{"compound": "Na3RhH6", "space_group": "Pnma", "method": "r2SCAN", "Cv (T = 50 K) [J/(mol K)]": 34, "Cv (T = 100 K) [J/(mol K)]": 74, "Cv (T = 200 K) [J/(mol K)]": 112, "Cv (T = 298 K) [J/(mol K)]": 139, "Cv (T = 600 K) [J/(mol K)]": 190, "Cv (T = 1000 K) [J/(mol K)]": 220}
{"compound": "beta-iron selenide (FeSe)", "space_group": "No. 129", "method": "r2SCAN+rVV10", "Cv (T = 50 K) [J/(mol K)]": 14.4, "Cv (T = 100 K) [J/(mol K)]": 30.6, "Cv (T = 200 K) [J/(mol K)]": 43.2, "Cv (T = 298 K) [J/(mol K)]": 46.6, "Cv (T = 600 K) [J/(mol K)]": 49.0, "Cv (T = 1000 K) [J/(mol K)]": 49.6}